First-principles data

At the DFT (PBEsol) level, Fe2Ni (Immm) (+1% biaxial strain in the (010) plane) shows a net spin moment of 1.94 μ_B/atom.
At the r2SCAN+rVV10 level, NpRb<sub>2</sub>O<sub>4</sub> (I4/mmm) shows a net spin moment of 0.00 μ_B/atom.
At the HSE06 hybrid DFT level, the FeMnS<sub>3</sub> (110) surface (P2<sub>1</sub>/m) (11.2 Å thick film) shows a net spin moment of 0.85 μ_B/atom.
According to r2SCAN meta-GGA, Ga<sub>3</sub>Ti<sub>10</sub>As<sub>3</sub> (P-62m) has a net spin moment of 0.00 μ_B/atom.
According to r2SCAN meta-GGA, Ga<sub>8</sub>Co<sub>2</sub>Ce (Pbam) has a net spin moment of 0.00 μ_B/atom.
According to r2SCAN meta-GGA, NpUO<sub>5</sub> (C2/c) has a net spin moment of 0.00 μ_B/atom.
According to r2SCAN meta-GGA, CoMg<sub>2</sub>SrH<sub>8</sub> (P-3m1) has a net spin moment of 0.00 μ_B/atom.
At the r2SCAN meta-GGA level, Cu<sub>2</sub>Ni<sub>5</sub>Mn (I4/mmm) (under 8 GPa) shows a net spin moment of 0.78 μ_B/atom.
At the N12 level, CuFeBa<sub>4</sub>O<sub>4</sub>F<sub>4</sub> (Cmmm) shows a net spin moment of 0.21 μ_B/atom.
At the r2SCAN meta-GGA level, InY<sub>3</sub>N<sub>4</sub> (P3m1) shows a net spin moment of 0.01 μ_B/atom.
According to DFT (PBEsol), CsMnSe2 (I-4m2) has a net spin moment of 1.00 μ_B/atom.
According to B3LYP, L12 AlZr<sub>3</sub> has a net spin moment of 0.00 μ_B/atom.